Simulation summary

r²SCAN run on orthorhombic BeMgLiSi2B11 in Cmc21, No. 36 finished: volume of the conventional unit cell (Z = 4) = 593.3 Å³
PBEsol run on Hf2CP in R-3m finished: volume of the conventional unit cell (hexagonal axes, 12 atoms) = 177.4 Å³
r²SCAN run on tetragonal Sn8Ni2AuPd in I4/mmm, No. 139 finished: volume of the conventional unit cell = 527.8 Å³, number of atoms in the cell = 24
r²SCAN run on triclinic NbZnLaCaO6 in P1, No. 1 finished: volume of the conventional unit cell = 124.5 Å³, number of formula units Z = 1
r²SCAN run on hexagonal Ga2Y in P6/mmm, No. 191 finished: volume of the conventional unit cell (Z = 1) = 62.46 Å³, volume per atom = 20.82 Å³
r²SCAN run on Heusler AlTiRu2 finished: volume of the conventional unit cell = 221.8 Å³, number of atoms in the cell = 16, volume per atom = 13.86 Å³
r2SCAN+rVV10 run on LaMnI in P-3m1 finished: volume of the conventional unit cell (Z = 2) = 194.1 Å³
r2SCAN+rVV10 run on orthorhombic GaSr2TeSe5 in Cmc21, No. 36 finished: volume of the conventional unit cell (Z = 4) = 979.6 Å³, volume per atom = 27.21 Å³
PBEsol run on tetragonal Zn2PtPd3 in P4/mmm, No. 123 finished: volume of the conventional unit cell = 84.11 Å³, number of formula units Z = 1
r²SCAN run on orthorhombic CoIr5NiRu5 in Imm2, No. 44 finished: volume of the conventional unit cell (Z = 2) = 322.9 Å³, volume per atom = 13.45 Å³
PBE+D3(BJ) run on Sb4Se5S in Pmn21 finished: volume of the conventional unit cell = 520.8 Å³, number of formula units Z = 2
r2SCAN+rVV10 run on cubic Cd3HgTe4 in P-43m, No. 215 finished: volume of the conventional unit cell = 277.4 Å³, number of formula units Z = 1
r2SCAN+U run on rhombohedral CrPoO2 in R-3m, No. 166 finished: volume of the conventional unit cell (hexagonal axes, Z = 3) = 175.8 Å³
CHGNet 0.3.0 (machine-learned potential) run on tetragonal AlSb in P4/mmm, No. 123 finished: volume of the conventional unit cell = 45.64 Å³, number of formula units Z = 1, volume per atom = 22.82 Å³
rVV10 run on monoclinic MoW2S6 in Cm, No. 8 finished: volume of the conventional unit cell (18 atoms) = 333.7 Å³
r²SCAN run on monoclinic NbCoLaCaO6 in Pc, No. 7 finished: volume of the conventional unit cell (Z = 2) = 246.6 Å³, volume per atom = 12.33 Å³
GFN1-xTB (tight binding) run on tetragonal Ga5As4Sb in I-4, No. 82 finished: volume of the conventional unit cell = 500.0 Å³, number of formula units Z = 2
r2SCAN+D3 run on trigonal Ca3TeBr4 in P-3m1, No. 164 finished: volume of the conventional unit cell = 258.7 Å³, number of atoms in the cell = 8, volume per atom = 32.34 Å³
SevenNet-0 (machine-learned potential) run on cubic AlBa2AsO6 in Fm-3m, No. 225 finished: volume of the conventional unit cell = 498.1 Å³, number of atoms in the cell = 40, volume per atom = 12.45 Å³
PET-OMat-S (machine-learned potential) run on monoclinic AuMn2C in C2/m, No. 12 finished: volume of the conventional unit cell = 96.34 Å³, number of formula units Z = 2
PBEsol run on cubic In4Cu4Pd4Zr3Hf in P-43m, No. 215 finished: volume of the conventional unit cell = 267.2 Å³, number of atoms in the cell = 16
LDA run on K2Ge2CS in P3m1 finished: volume of the conventional unit cell = 116.9 Å³, number of formula units Z = 1
MS2 run on triclinic MnCu6La4S10 in P-1, No. 2 finished: volume of the conventional unit cell (21 atoms) = 400.5 Å³
PET-OMat-S (machine-learned potential) run on ZrTaCo3Ni in R3m finished: volume of the conventional unit cell (hexagonal axes) = 237.6 Å³, number of formula units Z = 3, volume per atom = 13.20 Å³